Calculated properties

r2SCAN predicts that ScAl(BO3)2 (R-3) has a ⟨V_Bader⟩(Sc) of 8.4 Å^3, a ⟨V_Bader⟩(Al) of 3.2 Å^3, a ⟨V_Bader⟩(B) of 1.4 Å^3 and a ⟨V_Bader⟩(O) of 12.5 Å^3.
r2SCAN with HSE06 band edges predicts that a native oxygen interstitial (O_i) in sillimanite (Al2SiO5) (growth conditions giving the lowest defect formation energy) has a defect formation energy E^f for a mid-gap Fermi level of 2.87 eV.
MACE-MPA-0 (machine-learned potential) predicts that RuCu2Ag (P3m1) has an average volume per atom of 14 Å³/atom.
r2SCAN gives VO (C2/m) (spin-unpolarized) an incompressibility of 249 GPa.
r2SCAN gives CaGa2Al2 (I4/mmm) an average Ca vibrational frequency ω_av of 143 cm-1, an average Ga vibrational frequency ω_av of 151 cm-1 and an average Al vibrational frequency ω_av of 236 cm-1.
HSE06 gives Li4Yb3Si2N6 (C2/m) a calculated band gap of 1.6 eV.
r2SCAN predicts that Ca2AuAl3 (P63/mmc) has a V_zz(Ca) of 0.44 ×10²¹ V/m², an asymmetry parameter of the electric field gradient at Ca of 0.00, a magnitude of C_Q(Ca) of 0.431 MHz, a Ca NQR frequency ν_NQR (highest line) of 0.092 MHz, a V_zz(Al) of 0.85 ×10²¹ V/m² and an asymmetry parameter of the electric field gradient at Al of 0.14.
HSE06 gives Ba3Sb2 (I-42d) a calculated band gap of 0.6 eV.
r2SCAN predicts that SrCa2In2As4 (C2/m) has a m_e* of 0.32 mₑ.
HSE06 + spin-orbit coupling predicts that electrons in B2 RhAl has a Seebeck coefficient at 300 K and a carrier concentration of 1e+18 cm⁻³ of -3 μV K⁻¹, a Seebeck coefficient at 300 K and a carrier concentration of 1e+19 cm⁻³ of -3 μV K⁻¹, a Seebeck coefficient at 300 K and a carrier concentration of 1e+20 cm⁻³ of -3 μV K⁻¹ and a Seebeck coefficient at 300 K and a carrier concentration of 1e+21 cm⁻³ of -3 μV K⁻¹.
r2SCAN+U predicts that NiIn2GeO6 (P21/c) has an average volume per atom of 10 Å³/atom.
r2SCAN+rVV10 predicts that ordered Mg0.25Hg0.25Cd0.5S (I-42m) has a second-order elastic constant C11 of 73.2 GPa, a second-order elastic constant C12 of 56.0 GPa, a second-order elastic constant C13 of 56.2 GPa, a second-order elastic constant C33 of 74.5 GPa, a second-order elastic constant C44 of 24.9 GPa and a second-order elastic constant C66 of 24.9 GPa.